Calculated properties

AlGeSe [R-3m] by r²SCAN+D4 => net moment per formula unit 0.00 μB
Ga2Mg5Sn [P4/mmm, #123] by DFT (r2SCAN) => magnetic moment 0.00 μB/formula unit
Fe8Co4PbGe3 [P-43m] by hybrid DFT (HSE06) (remark: another spin order may be lower) => total spin moment 29.54 μB/formula unit
bismuth oxide [Pnma, #62] by r²SCAN+rVV10 => total magnetic moment per formula unit 0.00 μB
Co2FePb [Fm-3m] by PBEsol+SOC => net magnetic moment 5.70 μB/formula unit
AsSe2Ta7 [P21/m, #11] by DFT (r2SCAN) => magnetic moment 0.00 μB per formula unit
C2FeNa2O6 [R-3, #148] by DFT (r2SCAN) => net magnetic moment 0.00 μB per formula unit
barite-type strontium sulfate by r²SCAN+rVV10 => total magnetic moment per formula unit 0.00 μB